Calculated properties

When TaVO5 (space group P21/c) is calculated with r2SCAN+U+rVV10, the bulk modulus is 38 GPa.
We ran DFT (r2SCAN) on CaB2C2 (space group I4/mcm, #140) and found that its bulk modulus is 142 GPa.
We ran r2SCAN+U+rVV10 on Mn(H2PO4)2·2H2O (space group P21/c, #14) and found that its bulk modulus is 48 GPa.
When GaY6Si2 (space group Immm, #71) is calculated with DFT (r2SCAN), the bulk modulus is 63 GPa.
When K4CoMo4O15 (space group P-1) is calculated with r2SCAN+U, the bulk modulus is 42 GPa.
When PtVTi2C (space group P4/mmm, #123) is calculated with DFT (r2SCAN), the bulk modulus is 203 GPa.
We ran r2SCAN+rVV10 on BaLaAgS3 (space group C2/m) and found that its bulk modulus is 57 GPa.
When Ag5In2Ga2 (space group C2/m) is calculated with DFT (r2SCAN), the bulk modulus is 73 GPa.
We ran DFT (r2SCAN) on Cu2B2Se3S (space group C2, #5) and found that its bulk modulus is 103 GPa.
When Pd9MnSc2 (space group P4/mmm, #123) is calculated with DFT (r2SCAN), the bulk modulus is 159 GPa.
When Nb2Ni12P7 (space group P-6) is calculated with DFT (r2SCAN), the bulk modulus is 219 GPa.
When Sc6GeTe3Se2 (space group C2/m, #12) (on the lattice of Y6GeTe3Se2) is calculated with MACE-MPA-0 (machine-learned potential), the bulk modulus is 33 GPa.
When Al2FeB2 (space group P4/mbm, #127) is calculated with DFT (r2SCAN), the bulk modulus is 196 GPa.
We ran DFT (r2SCAN) on BeSe (space group P63/mmc) and found that its bulk modulus is 93 GPa. Measurements on BeSe (zincblende, F-43m) find a bulk modulus of 92 GPa.
We ran SevenNet-l3i5 (machine-learned potential) on Hf2InYO7 (space group Imma, #74) (on the lattice of YInIr2O7) and found that its bulk modulus is 227 GPa.
When Ba8Bi10O27 (space group R-3) is calculated with DFT (r2SCAN), the bulk modulus is 102 GPa.
We ran DFT (r2SCAN) on Mg4BaSi3 (space group P4/mmm, #123) and found that its bulk modulus is 55 GPa.
When CdZn2Ca3S3Se3 (space group Cm, #8) is calculated with MACE-MPA-0 (machine-learned potential), the bulk modulus is 38 GPa.
When AgScSr2Te4 (space group P2/m, #10) is calculated with DFT (r2SCAN), the bulk modulus is 44 GPa.
We ran DFT (r2SCAN) on Mg4Ca3Li2C6P5 (space group R3m, #160) and found that its bulk modulus is 79 GPa.
When Mg4CdSe3Te2 (space group Cm, #8) is calculated with DFT (r2SCAN), the bulk modulus is 44 GPa.
We ran DFT (r2SCAN) on Bi3Ba4SiO12 (space group R-3, #148) and found that its bulk modulus is 132 GPa.
When Cu2IrSc3 (space group P-3m1, #164) is calculated with DFT (r2SCAN), the bulk modulus is 119 GPa.
When MgZnTe2 (space group Pna21) is calculated with r2SCAN+rVV10, the bulk modulus is 45 GPa.